First-principles data

formula & symmetry & method & remark & result \\
\hline
LaVF7 & P21/c & r²SCAN+U+rVV10 & the magnetic order is undecided & largest atomic magnetic moment 0.77 Bohr magnetons; saturation magnetisation μ_0M_s 0.10 T; min(E_non-FM) − EFM 0.0 meV per magnetic atom \\
MnGaO5B & P21/c & r²SCAN+U & - & largest atomic magnetic moment 2.58 Bohr magnetons; saturation magnetisation μ_0M_s 0.49 T; min(E_non-FM) − EFM 2.5 meV per magnetic atom \\
BiFe2O & P21/m & r2SCAN & - & largest atomic magnetic moment 3.46 Bohr magnetons; saturation magnetisation μ_0M_s 0.00 T; magnitude of the spin polarisation P at the Fermi energy 0.00 %; min(E_non-FM) − EFM -45 meV per magnetic atom \\
MnFeGe & P-3m1 & r2SCAN & - & largest atomic magnetic moment 3.74 Bohr magnetons; saturation magnetisation μ_0M_s 0.50 T; magnitude of the spin polarisation P at the Fermi energy 23 %; min(E_non-FM) − EFM -26 meV per magnetic atom \\